{"compound": "CaTe", "space_group": "#216", "system": "at p = 1.5 GPa", "method": "DFT-LDA", "remark": "doubtful: it includes the strain energy of another functional's geometry", "enthalpy relative to the NiAs type structure [meV/atom]": 405.4}